## Cu6Zn2Si in C2/m
r2SCAN results
unit cell volume: 215.6 Å³
number of formula units Z: 2

## cubic Li4CrCl6F in F-43m
r2SCAN+U results
unit cell volume: 1017 Å³
number of atoms in the cell: 48
volume per atom: 21.18 Å³

## tetragonal Fe2CoPd2Ni in P4mm
PBEsol results
unit cell volume: 73.72 Å³
number of formula units Z: 1

## monoclinic Co2NbOsO7 in Cc
PBE+U results
unit cell volume (44 atoms): 578.6 Å³

## monoclinic Mg2Au4Zn3 in C2/m
r2SCAN results
unit cell volume (Z = 2): 293.8 Å³

## monoclinic SnPtSe4 in C2/m
PBE+D3(BJ) results
unit cell volume (Z = 2): 275.0 Å³

## vacancy-ordered double perovskite Cs2WCl6 in Fm-3m
PBE results
unit cell volume (36 atoms): 1174 Å³

## tetragonal LiAg2PS4 in I-42m
r2SCAN+rVV10 results
unit cell volume: 305.9 Å³
number of formula units Z: 2

## wurtzite ZnS in P63mc
PBEsol+D3 results
unit cell volume: 74.80 Å³
number of atoms in the cell: 4

## La2Mg4AgAu in Amm2
r2SCAN results
unit cell volume: 399.8 Å³
number of atoms in the cell: 16

## KPtGe3 in I4mm
r2SCAN+rVV10 results
unit cell volume (10 atoms): 206.0 Å³

## YAg2P2 in I4/mmm
PBE results
unit cell volume (10 atoms): 187.5 Å³
volume per atom: 18.75 Å³

## CuAu-ordered InGaP2 in P-4m2
PBEsol results
unit cell volume (4 atoms): 90.35 Å³

## tetragonal BaMnSb2 in I4/mmm
SevenNet-l3i5 (machine-learned potential) results
unit cell volume: 496.4 Å³
number of atoms in the cell: 16
volume per atom: 31.02 Å³

## orthorhombic Cs3MoF8 in Cmc21
r2SCAN+U results
unit cell volume (48 atoms): 961.0 Å³

## orthorhombic La2PdCu3 in Pmm2
r2SCAN results
unit cell volume: 126.8 Å³
number of formula units Z: 1